Simulation summary

Crystal & Space group & Case & Theory & Remark & Result \\
\hline
ordered ZnTe0.5S0.5 & P-4m2 & mobile electrons & HSE06 with spin–orbit coupling & - & Seebeck coefficient at 900 K (doping 1e+18 per cm³) -424 μV/K; Seebeck coefficient at 900 K (doping 1e+19 per cm³) -234 μV/K; Seebeck coefficient at 900 K (doping 1e+20 per cm³) -90 μV/K \\
PtRuZr2Sb2 & I-42d & p-type carriers & r²SCAN with spin–orbit coupling & The undoped crystal's own electrons and holes change the coefficient by 10 μV/K or more up to 10¹⁸ per cm³ at 900 K, and the second set's often at heavier doping and lower temperature too. Those values hang on the gap, and on giving electrons and holes the same relaxation time. HSE06 gives these bands a gap of 1.59 eV & Seebeck coefficient at 900 K (doping 1e+18 per cm³) 776 μV/K; Seebeck coefficient at 900 K (doping 1e+19 per cm³) 594 μV/K; Seebeck coefficient at 900 K (doping 1e+20 per cm³) 398 μV/K; Seebeck coefficient at 900 K (doping 1e+21 per cm³) 213 μV/K \\
Li4Be3P3O12Cl & P-43n & mobile electrons & HSE06 with spin–orbit coupling & - & Seebeck coefficient at 900 K (doping 1e+18 per cm³) -563 μV/K; Seebeck coefficient at 900 K (doping 1e+19 per cm³) -366 μV/K; Seebeck coefficient at 900 K (doping 1e+20 per cm³) -180 μV/K \\
AlCuCOCl4 & P-1 & mobile electrons & HSE06 with spin–orbit coupling & The electrons are so heavy that they may hop rather than move in bands, which the calculation assumes & Seebeck coefficient at 900 K (doping 1e+18 per cm³) -840 μV/K; Seebeck coefficient at 900 K (doping 1e+19 per cm³) -642 μV/K; Seebeck coefficient at 900 K (doping 1e+20 per cm³) -443 μV/K; Seebeck coefficient at 900 K (doping 1e+21 per cm³) -243 μV/K \\
SiAsS & P-1 & mobile electrons & HSE06 with spin–orbit coupling & - & Seebeck coefficient at 900 K (doping 1e+18 per cm³) -664 μV/K; Seebeck coefficient at 900 K (doping 1e+19 per cm³) -466 μV/K; Seebeck coefficient at 900 K (doping 1e+20 per cm³) -273 μV/K; Seebeck coefficient at 900 K (doping 1e+21 per cm³) -115 μV/K \\
SrNb2O6 & P21/c & holes & r²SCAN with spin–orbit coupling & The holes are so heavy that they may hop rather than move in bands, which the calculation assumes & Seebeck coefficient at 900 K (doping 1e+18 per cm³) 856 μV/K; Seebeck coefficient at 900 K (doping 1e+19 per cm³) 658 μV/K; Seebeck coefficient at 900 K (doping 1e+20 per cm³) 460 μV/K; Seebeck coefficient at 900 K (doping 1e+21 per cm³) 261 μV/K \\
epsilon-MoO3 & - & mobile electrons & HSE06 with spin–orbit coupling & - & Seebeck coefficient at 900 K (doping 1e+18 per cm³) -726 μV/K; Seebeck coefficient at 900 K (doping 1e+19 per cm³) -528 μV/K; Seebeck coefficient at 900 K (doping 1e+20 per cm³) -331 μV/K; Seebeck coefficient at 900 K (doping 1e+21 per cm³) -146 μV/K \\
chalcopyrite-ordered GaSb0.5As0.5 & - & mobile electrons & r²SCAN with spin–orbit coupling & The undoped crystal's own electrons and holes change the coefficient by 10 μV/K or more up to 10¹⁸ per cm³ at 900 K, and the second set's often at heavier doping and lower temperature too. Those values hang on the gap, and on giving electrons and holes the same relaxation time. r2SCAN usually makes a gap too narrow. HSE06 gives these bands a gap of 0.97 eV & Seebeck coefficient at 900 K (doping 1e+18 per cm³) -407 μV/K; Seebeck coefficient at 900 K (doping 1e+19 per cm³) -304 μV/K; Seebeck coefficient at 900 K (doping 1e+20 per cm³) -188 μV/K \\
Ba4Nb2TeO12 & R3m & holes & HSE06 with spin–orbit coupling & The holes are so heavy that they may hop rather than move in bands, which the calculation assumes & Seebeck coefficient at 900 K (doping 1e+18 per cm³) 840 μV/K; Seebeck coefficient at 900 K (doping 1e+19 per cm³) 642 μV/K; Seebeck coefficient at 900 K (doping 1e+20 per cm³) 443 μV/K; Seebeck coefficient at 900 K (doping 1e+21 per cm³) 242 μV/K \\
HoNaS2 & R-3m & mobile electrons & HSE06 & - & Seebeck coefficient at 900 K (doping 1e+18 per cm³) -674 μV/K; Seebeck coefficient at 900 K (doping 1e+19 per cm³) -476 μV/K; Seebeck coefficient at 900 K (doping 1e+20 per cm³) -282 μV/K; Seebeck coefficient at 900 K (doping 1e+21 per cm³) -114 μV/K \\
SrCaZnSb2 & Cmc21 & electrons & HSE06 with spin–orbit coupling & - & Seebeck coefficient at 900 K (doping 1e+18 per cm³) -124 μV/K; Seebeck coefficient at 900 K (doping 1e+19 per cm³) -289 μV/K; Seebeck coefficient at 900 K (doping 1e+20 per cm³) -144 μV/K \\
Cu2Bi2O2SeS & P4mm & p-type carriers & HSE06 with spin–orbit coupling & - & Seebeck coefficient at 900 K (doping 1e+18 per cm³) 13 μV/K; Seebeck coefficient at 900 K (doping 1e+19 per cm³) 544 μV/K; Seebeck coefficient at 900 K (doping 1e+20 per cm³) 379 μV/K; Seebeck coefficient at 900 K (doping 1e+21 per cm³) 192 μV/K \\
PtAgF5 & C2/c & mobile electrons & r²SCAN with spin–orbit coupling & The undoped crystal's own electrons and holes change the coefficient by 10 μV/K or more up to 10¹⁹ per cm³ at 600 K and up to 10²⁰ at 900 K, and the second set's often at heavier doping and lower temperature too. Those values hang on the gap, and on giving electrons and holes the same relaxation time. r2SCAN usually makes a gap too narrow. HSE06 gives these bands a gap of 1.82 eV & Seebeck coefficient at 900 K (doping 1e+18 per cm³) -331 μV/K; Seebeck coefficient at 900 K (doping 1e+19 per cm³) -335 μV/K; Seebeck coefficient at 900 K (doping 1e+20 per cm³) -343 μV/K; Seebeck coefficient at 900 K (doping 1e+21 per cm³) -203 μV/K \\
YHSe & P-6m2 & p-type carriers & r²SCAN with spin–orbit coupling & - & Seebeck coefficient at 900 K (doping 1e+18 per cm³) 498 μV/K; Seebeck coefficient at 900 K (doping 1e+19 per cm³) 304 μV/K; Seebeck coefficient at 900 K (doping 1e+20 per cm³) 135 μV/K \\
WSr2O5 & C2/c & mobile electrons & HSE06 with spin–orbit coupling & - & Seebeck coefficient at 900 K (doping 1e+18 per cm³) -702 μV/K; Seebeck coefficient at 900 K (doping 1e+19 per cm³) -504 μV/K; Seebeck coefficient at 900 K (doping 1e+20 per cm³) -312 μV/K; Seebeck coefficient at 900 K (doping 1e+21 per cm³) -148 μV/K \\
wurtzite BeTe & P6_3mc & p-type carriers & HSE06 with spin–orbit coupling & - & Seebeck coefficient at 900 K (doping 1e+18 per cm³) 566 μV/K; Seebeck coefficient at 900 K (doping 1e+19 per cm³) 370 μV/K; Seebeck coefficient at 900 K (doping 1e+20 per cm³) 196 μV/K \\
ZnBa2S3 & Pnma & mobile electrons & HSE06 with spin–orbit coupling & - & Seebeck coefficient at 900 K (doping 1e+18 per cm³) -583 μV/K; Seebeck coefficient at 900 K (doping 1e+19 per cm³) -386 μV/K; Seebeck coefficient at 900 K (doping 1e+20 per cm³) -197 μV/K; Seebeck coefficient at 900 K (doping 1e+21 per cm³) -69 μV/K \\
MoZrO5 & C2/c & p-type carriers & r²SCAN with spin–orbit coupling & - & Seebeck coefficient at 900 K (doping 1e+18 per cm³) 742 μV/K; Seebeck coefficient at 900 K (doping 1e+19 per cm³) 544 μV/K; Seebeck coefficient at 900 K (doping 1e+20 per cm³) 344 μV/K; Seebeck coefficient at 900 K (doping 1e+21 per cm³) 135 μV/K \\
MgBa2P2 & Cmc2_1 & mobile electrons & r²SCAN with spin–orbit coupling & - & Seebeck coefficient at 900 K (doping 1e+18 per cm³) -583 μV/K; Seebeck coefficient at 900 K (doping 1e+19 per cm³) -388 μV/K; Seebeck coefficient at 900 K (doping 1e+20 per cm³) -209 μV/K; Seebeck coefficient at 900 K (doping 1e+21 per cm³) -100 μV/K \\
C5H4Cl2Cu3N3 & P2_1/m & mobile electrons & r²SCAN with spin–orbit coupling & The undoped crystal's own electrons and holes change the coefficient by 10 μV/K or more up to 10¹⁸ per cm³ at 600 K and up to 10¹⁹ at 900 K, and the second set's often at heavier doping and lower temperature too. Those values hang on the gap, and on giving electrons and holes the same relaxation time. r2SCAN usually makes a gap too narrow. HSE06 gives these bands a gap of 2.11 eV & Seebeck coefficient at 900 K (doping 1e+18 per cm³) -457 μV/K; Seebeck coefficient at 900 K (doping 1e+19 per cm³) -486 μV/K; Seebeck coefficient at 900 K (doping 1e+20 per cm³) -342 μV/K; Seebeck coefficient at 900 K (doping 1e+21 per cm³) -145 μV/K \\
C10H12O14Y2 & P-1 & electrons & HSE06 with spin–orbit coupling & The electrons are so heavy that they may hop rather than move in bands, which the calculation assumes & Seebeck coefficient at 900 K (doping 1e+18 per cm³) -747 μV/K; Seebeck coefficient at 900 K (doping 1e+19 per cm³) -548 μV/K; Seebeck coefficient at 900 K (doping 1e+20 per cm³) -348 μV/K \\
Rh3TmC & Pm-3m & p-type carriers & r²SCAN with spin–orbit coupling & The undoped crystal's own electrons and holes change the coefficient by 10 μV/K or more up to 10²⁰ per cm³ at 300 K, up to 10²¹ at 600 K and up to 10²¹ at 900 K, and the second set's often at heavier doping and lower temperature too. Those values, of which some even have their sign reversed, hang on the overlap, and on giving electrons and holes the same relaxation time. r2SCAN can close a real gap. In the DFT code and without spin-orbit coupling, HSE06 gives these bands no gap & Seebeck coefficient at 900 K (doping 1e+18 per cm³) 2 μV/K; Seebeck coefficient at 900 K (doping 1e+19 per cm³) 2 μV/K; Seebeck coefficient at 900 K (doping 1e+20 per cm³) 6 μV/K; Seebeck coefficient at 900 K (doping 1e+21 per cm³) 49 μV/K \\
AuBaSb & P6_3/mmc & mobile electrons & r²SCAN with spin–orbit coupling & The undoped crystal's own electrons and holes change the coefficient by 10 μV/K or more up to 10¹⁹ per cm³ at 300 K, up to 10²⁰ at 600 K and up to 10²⁰ at 900 K, and the second set's often at heavier doping and lower temperature too. Those values, of which some even have their sign reversed, hang on the overlap, and on giving electrons and holes the same relaxation time. r2SCAN can close a real gap & Seebeck coefficient at 900 K (doping 1e+18 per cm³) -21 μV/K; Seebeck coefficient at 900 K (doping 1e+19 per cm³) -25 μV/K; Seebeck coefficient at 900 K (doping 1e+20 per cm³) -60 μV/K; Seebeck coefficient at 900 K (doping 1e+21 per cm³) -89 μV/K \\
BiBaBS4 & C2/m & p-type carriers & HSE06 with spin–orbit coupling & - & Seebeck coefficient at 900 K (doping 1e+18 per cm³) 686 μV/K; Seebeck coefficient at 900 K (doping 1e+19 per cm³) 488 μV/K; Seebeck coefficient at 900 K (doping 1e+20 per cm³) 294 μV/K; Seebeck coefficient at 900 K (doping 1e+21 per cm³) 120 μV/K \\
Ca2LiSiN3 & P2_1/c & p-type carriers & r²SCAN with spin–orbit coupling & - & Seebeck coefficient at 900 K (doping 1e+18 per cm³) 828 μV/K; Seebeck coefficient at 900 K (doping 1e+19 per cm³) 630 μV/K; Seebeck coefficient at 900 K (doping 1e+20 per cm³) 432 μV/K; Seebeck coefficient at 900 K (doping 1e+21 per cm³) 232 μV/K \\
TiDyO3Cl & C2/m & mobile electrons & HSE06 & The electrons are so heavy that they may hop rather than move in bands, which the calculation assumes & Seebeck coefficient at 900 K (doping 1e+18 per cm³) -797 μV/K; Seebeck coefficient at 900 K (doping 1e+19 per cm³) -598 μV/K; Seebeck coefficient at 900 K (doping 1e+20 per cm³) -400 μV/K; Seebeck coefficient at 900 K (doping 1e+21 per cm³) -198 μV/K \\
Na2HPO4·H2O & P-1 & mobile electrons & HSE06 with spin–orbit coupling & - & Seebeck coefficient at 900 K (doping 1e+18 per cm³) -548 μV/K; Seebeck coefficient at 900 K (doping 1e+19 per cm³) -351 μV/K; Seebeck coefficient at 900 K (doping 1e+20 per cm³) -166 μV/K \\
PtBaF & R-3m & mobile electrons & r²SCAN with spin–orbit coupling & The undoped crystal's own electrons and holes change the coefficient by 10 μV/K or more up to 10¹⁸ per cm³ at 600 K and up to 10¹⁹ at 900 K, and the second set's often at heavier doping and lower temperature too. Those values hang on the gap, and on giving electrons and holes the same relaxation time. r2SCAN usually makes a gap too narrow. HSE06 gives these bands a gap of 0.75 eV & Seebeck coefficient at 900 K (doping 1e+18 per cm³) -210 μV/K; Seebeck coefficient at 900 K (doping 1e+19 per cm³) -228 μV/K; Seebeck coefficient at 900 K (doping 1e+20 per cm³) -143 μV/K \\
orthorhombic Ta2ZnO6 & - & mobile electrons & r²SCAN with spin–orbit coupling & - & Seebeck coefficient at 900 K (doping 1e+18 per cm³) -745 μV/K; Seebeck coefficient at 900 K (doping 1e+19 per cm³) -546 μV/K; Seebeck coefficient at 900 K (doping 1e+20 per cm³) -349 μV/K; Seebeck coefficient at 900 K (doping 1e+21 per cm³) -162 μV/K \\
zeta-V2O5 & - & p-type carriers & HSE06 with spin–orbit coupling & The holes are so heavy that they may hop rather than move in bands, which the calculation assumes & Seebeck coefficient at 900 K (doping 1e+18 per cm³) 777 μV/K; Seebeck coefficient at 900 K (doping 1e+19 per cm³) 579 μV/K; Seebeck coefficient at 900 K (doping 1e+20 per cm³) 380 μV/K; Seebeck coefficient at 900 K (doping 1e+21 per cm³) 179 μV/K \\
perovskite WLaN3 & - & p-type carriers & HSE06 with spin–orbit coupling & - & Seebeck coefficient at 900 K (doping 1e+18 per cm³) 780 μV/K; Seebeck coefficient at 900 K (doping 1e+19 per cm³) 582 μV/K; Seebeck coefficient at 900 K (doping 1e+20 per cm³) 385 μV/K; Seebeck coefficient at 900 K (doping 1e+21 per cm³) 195 μV/K \\
Ga2Ca5Sb6 & Pbam & mobile electrons & r²SCAN with spin–orbit coupling & The undoped crystal's own electrons and holes change the coefficient by 10 μV/K or more up to 10¹⁹ per cm³ at 300 K, up to 10²⁰ at 600 K and up to 10²⁰ at 900 K, and the second set's often at heavier doping and lower temperature too. Those values hang on the gap, and on giving electrons and holes the same relaxation time. r2SCAN usually makes a gap too narrow. HSE06 gives these bands a gap of 0.30 eV & Seebeck coefficient at 900 K (doping 1e+18 per cm³) -13 μV/K; Seebeck coefficient at 900 K (doping 1e+19 per cm³) -25 μV/K; Seebeck coefficient at 900 K (doping 1e+20 per cm³) -98 μV/K; Seebeck coefficient at 900 K (doping 1e+21 per cm³) -34 μV/K \\